Computed values

* TiTa in Imma: DFT-PBEsol volume of the unit cell 136.1 Å³, number of formula units Z 4, volume per atom 17.01 Å³
* rhombohedral Hg3 Te4 Zn1 in R3m: DFT-r2SCAN volume of the unit cell (hexagonal axes) 810.5 Å³, number of formula units Z 3, volume per atom 33.77 Å³
* tetragonal Al1 Mn1 Si1 in P4mm: DFT-PBE volume of the unit cell 147.1 Å³, number of atoms in the cell 12
* hexagonal Mg1 Rh6 Si4 in P-6m2: DFT-r2SCAN volume of the unit cell 154.2 Å³, number of formula units Z 1